Formula  Space group  Theory  Molar heat capacity at constant volume at 298 K (harmonic, r²SCAN) [J/(mol K)]
Ni$_2$P$_3$Ti$_4$  Amm2  r2SCAN, harmonic, at constant volume  195.3
F$_9$Li$_5$Mg$_2$O$_2$Sr$_2$  P2$_1$/m  r2SCAN, harmonic, at constant volume  410
ScTc$_2$  Fd-3m  r2SCAN, harmonic, at constant volume  70.2
LiO$_3$Sc$_2$  Cmcm  r2SCAN, harmonic, at constant volume  117.0